Q: What does PET-OMat-S (machine-learned potential) give for MnGe in P2₁3, No. 198?
A: The volume of the conventional unit cell is 109.2 Å³ and the number of atoms in the cell is 8.

Q: What does SevenNet-l3i5 (machine-learned potential) give for RbNa₂AgSO in Pmn2₁, No. 31?
A: The volume of the conventional unit cell (12 atoms) is 302.7 Å³.

Task: estimate the r2SCAN+U result for Fe3CrO6 in Cm.
Answer: volume of the conventional unit cell (Z = 2) 218.8 Å³

Q: What does DFT-r2SCAN give for Tb₂Ni₂Cd in Cmmm, No. 65?
A: The volume of the conventional unit cell (10 atoms) is 201.9 Å³.

Task: estimate the revPBE+D3 result for chalcopyrite CuInSe₂.
Answer: volume of the conventional unit cell (Z = 4) 396.3 Å³

Task: estimate the MACE-MPA-0 (machine-learned potential) result for stannite Cu2MnSnS4 in I-42m.
Answer: volume of the conventional unit cell (16 atoms) 329.5 Å³ and volume per atom 20.60 Å³

Q: What does DFT-HSE06 give for KVCl₆ in F-43m, No. 216?
A: The volume of the conventional unit cell (Z = 4) is 964.9 Å³ and the volume per atom is 30.15 Å³.

Q: What does r2SCAN+U give for Li4Fe3Cr3Nb2O16 in Cm?
A: The volume of the conventional unit cell is 576.2 Å³, the number of formula units Z is 2 and the volume per atom is 10.29 Å³.